Computed values

When CsCoMo$_{2}$O$_{8}$ [C2/m, #12] is calculated with r2SCAN+U, the distance to the next valence band is 0.09 eV.
When InGeS$_{3}$ [P$\bar{3}$1m, #162] is calculated with r2SCAN+rVV10, the distance to the next valence band is 0.37 eV.
We ran r²SCAN on BaNb$_{2}$O$_{3}$(PO$_{4}$)$_{2}$ [R$\bar{3}$c, #167] and found that its distance to the next valence band is 0.00 eV.
We ran r2SCAN+rVV10 on CsPbBrCl2 [P4/mbm] and found that its distance to the next valence band is 1.08 eV.
When SbNH3F6 [C2/c] is calculated with r2SCAN+rVV10, the distance to the next valence band is 0.00 eV.
We ran r2SCAN+rVV10 on CaPb$_{3}$Br$_{8}$ [R$\bar{3}$m, #166] and found that its distance to the next valence band is 0.04 eV.